Calculated properties

Formula  Space group  Case  Method  Remark  Result
HfN (100) [Fm$\bar{3}$m] on MgO (100) [Fm$\bar{3}$m]  -  -  r2SCAN+rVV10  -  shortest distance across the interface 2.36 Å; interfacial dipole shift 0.75 eV
RbNa$_{7}$Co$_{2}$O$_{6}$  C2/m  -  r2SCAN+U  -  F$_{vib}$(50 K) 46 meV per atom; F$_{vib}$(100 K) 43 meV per atom; F$_{vib}$(200 K) 29 meV per atom; F$_{vib}$(298 K) 6 meV per atom; F$_{vib}$(600 K) -106 meV per atom; F$_{vib}$(1000 K) -313 meV per atom
K$_{6}$I$_{3}$Br$_{2}$Cl  C2/m  -  r2SCAN+rVV10  -  Cl NQCC (absolute value) 1.40 MHz; highest zero-field quadrupole resonance frequency of the Cl nuclei 0.699 MHz
C$_{16}$H$_{30}$CrO$_{4}$P$_{2}$  P$\bar{1}$  -  r2SCAN+rVV10  -  DOS effective mass m$_{d}$* of the conduction band 8.5 mₑ; effective DOS N$_{c}$ (T = 300 K) 6.3e+20 cm^-3; splitting between the lowest and second-lowest conduction bands 0.03 eV; density of states effective mass of holes 19 mₑ; effective density of states in the valence band at 300 K 2.1e+21 cm^-3; ΔE(VB1–VB2) 0.00 eV
NaSbP$_{2}$S$_{6}$  P2$_{1}$  -  r2SCAN  -  maximum TSM electromechanical coupling k² 4.7 %; maximum e$_{31}$,f of a clamped film 0.38 C/m²; largest energy harvesting figure of merit e$_{31}$,f²/ε 0.98 GPa
Sc$_{3}$CoAl$_{3}$SiGe  P$\bar{6}$  -  r2SCAN  -  mass per unit volume 4.176 g cm⁻³; mean nearest-neighbour distance 2.579 Å; lattice parameter a 6.595 Å; cell parameter along the c axis 3.964 Å; average distance from Ge to its 9 nearest neighbors 2.754 Å; average distance from Si to its 9 nearest neighbors 2.734 Å
C$_{28}$H$_{18}$N$_{4}$O$_{4}$S$_{4}$  P$\bar{1}$  -  r2SCAN+rVV10  -  average C Bader charge 0.25 e; average H Bader charge 0.09 e; average O Bader charge -1.13 e; average N Bader charge -1.27 e; average S Bader charge 0.25 e
FePO$_{4}$·2H$_{2}$O  P2$_{1}$/c  -  r2SCAN+U  -  spacing between the uppermost valence band and the next one of like spin 0.00 eV
Ti$_{3}$NSe  Cmcm  -  r2SCAN  -  imaginary dielectric function ε$_{2}$ (interband only) at 3 eV 12; imaginary dielectric function ε$_{2}$ (interband only) at 5 eV 7.4
Co$_{6}$Ni$_{5}$Rh  Cmmm  -  r2SCAN  -  ρ × λ (worst axis) 9.40 ×10⁻¹⁶ Ω m²; transport spin polarization 56 %
BaYBS$_{4}$  C2/m  -  HSE06  -  mass per unit volume 3.754 g cm⁻³; mean nearest-neighbour distance 2.246 Å; lattice parameter a 14.38 Å; lattice parameter b 6.112 Å; cell parameter along the c axis 7.476 Å; lattice angle β of the conventional cell 100.4 degrees
TaCu$_{5}$Al$_{4}$  P4/mmm  -  rMGGAC  -  density of states within about 0.2 eV of the Fermi energy 0.223 states/eV per atom
zinc-blende AlAs  F-43m  Al vacancy  r2SCAN  v_Al(+1) can rearrange into a lower defect; v_Al can rearrange into a lower defect  (+/0) defect level above the top of the valence band -0.07 eV
ZrMo$_{7}$  P4/mmm  -  r2SCAN  -  hyperbolic bandwidth 0.00 eV; chroma C* 3; lightness index L* 83; redness (a*) -1; b* 3; lowest of the three principal plasma energies 6.63 eV
Y$_{2}$AlGe  Amm2  -  r2SCAN  -  relative change in magnetic moment per unit volumetric strain, (dM/M)/(dV/V) -0.40; hydrostatic bulk modulus 76.3 GPa
Sr$_{2}$Pd$_{3}$CuSb$_{4}$  P$\bar{4}$m2  -  r2SCAN  -  R(450 nm) 30 %; R(550 nm) 35 %; R(633 nm) 55 %; R(650 nm) 57 %
Sc$_{2}$Hf$_{2}$BiSb  I4mm  -  r2SCAN  -  Fermi-level density of states g(E$_{F}$) in the presence of SOC 0.93 per eV per atom
LaCu$_{2}$AlSi  P4/nmm  -  r2SCAN  -  volume-normalized absorption cross section of a small nanosphere in water (400–700 nm) 17 μm²/μm³; volume-normalized absorption cross section of a small nanosphere in water (700–1350 nm) 8.5 μm²/μm³
Gd$_{2}$O$_{2}$(CO$_{3}$)  Cmcm  -  r2SCAN  -  formation energy relative to the convex hull 0.0 meV per atom; E$_{coh}$ 6.72 eV per atom; mass per unit volume 6.67 g cm⁻³
KHC4O4Cl2  P1  -  r2SCAN  -  band center of the strongest IR absorption 1233 cm^-1; highest infrared intensity among the vibrational modes 2926 km/mol; infrared intensity sum 12400 km/mol; wavenumber of the highest-lying longitudinal polar phonon 2132 cm^-1
Y$_{6}$InAgZn$_{4}$  I4/mmm  -  PET-MAD-S 1.6 (machine-learned potential)  -  K$_{0}$ 63 GPa
SrLa$_{7}$Zr$_{6}$N$_{14}$  R$\bar{3}$  (10$\bar{1}$1) face  r2SCAN  -  surface formation energy 1.07 J m⁻²
Er$_{2}$O$_{2}$S  P$\bar{3}$m1  at 300 K  r2SCAN  -  cubic anharmonic force as a percentage of the harmonic force at classical thermal displacements 14; % of heat-carrying phonon scattering from 4ph processes 4; percentage contribution of tunneling to thermal conductivity 1
Cu$_{2}$InGaS$_{4}$  I$\bar{4}$2m  -  r2SCAN+SOC  The undoped crystal's own electrons and holes change the coefficient by 10 μV/K or more up to 10¹⁸ per cm³ at 600 K and up to 10¹⁹ at 900 K, and the second set's often at heavier doping and lower temperature too. Those values, of which some even have their sign reversed, hang on the gap, and on giving electrons and holes the same relaxation time. r2SCAN usually makes a gap too narrow. HSE06 gives these bands a gap of 1.42 eV  S (undoped, 300 K) -701 μV/K; S (undoped, 600 K) -332 μV/K; S (undoped, 900 K) -215 μV/K
MgCd3TeSe3  Cm  -  HSE06  -  calculated band gap 1.69 eV
YMnIr  Imma  -  r2SCAN  -  EFG tensor eigenvalue V$_{zz}$ for Y -1.15 ×10²¹ V/m²; EFG tensor eigenvalue V$_{zz}$ for Mn -5.38 ×10²¹ V/m²; electric field gradient asymmetry η at the manganese nucleus 0.83; Mn NQCC (absolute value) 42.9 MHz; highest zero-field quadrupole resonance frequency of the Mn nuclei 11.7 MHz
AgSnSe2  P4/mmm  119Sn Mössbauer spectrum  r2SCAN  -  Sn IS vs. CaSnO$_{3}$ or SnO$_{2}$ 3.04 mm/s; quadrupolar splitting for Sn 0.45 mm/s; EFG tensor eigenvalue V$_{zz}$ for Sn -5.43 ×10²¹ V/m²; electric field gradient asymmetry η at the tin nucleus 0.00
MnFe$_{2}$Co$_{4}$Pt$_{2}$  P3m1  +1% biaxial strain in the (0001) plane  r2SCAN  -  net spin moment 1.91 μB/atom
orthorhombic NaClO$_{4}$  -  -  r2SCAN  -  √⟨u_a²⟩ of Na at 298 K 0.169 Å; b-axis RMS displacement of Na at 298 K 0.145 Å; Na c-axis RMS displacement at 298 K 0.140 Å; √⟨u_a²⟩ of Cl at 298 K 0.127 Å; b-axis RMS displacement of Cl at 298 K 0.111 Å; Cl c-axis RMS displacement at 298 K 0.127 Å
Y$_{6}$AgIn$_{3}$  P2$_{1}$/m  -  r2SCAN  -  indium 5p occupation number per atom 2.4; DOS-weighted average of E − E$_{F}$ over occupied In 5p states -1.87 eV
V$_{2}$Fe$_{5}$  I4/mmm  -  HSE06  -  calculated band gap 0.00 eV
YSi$_{2}$TaO$_{8}$  I$\bar{4}$  -  r2SCAN  -  formation energy -3.18 eV per atom